First-principles data

* Na2HPS4 (space group P1): r²SCAN polycrystalline transverse sound velocity 1.807 km/s, Debye temperature (elastic) 211.9 K
* BeHg3Te3S (space group R3m): PET-OMat-S (machine-learned potential) polycrystalline transverse sound velocity 1.443 km/s, Debye temperature (elastic) 154.5 K
* ZnIrF6 (space group R-3): GGA-PBEsol polycrystalline transverse sound velocity 1.934 km/s, Debye temperature (elastic) 274.1 K
* MgMnCu4Si2S8 (space group Pm): PET-OMat-S (machine-learned potential) polycrystalline transverse sound velocity 2.860 km/s, Debye temperature (elastic) 359.2 K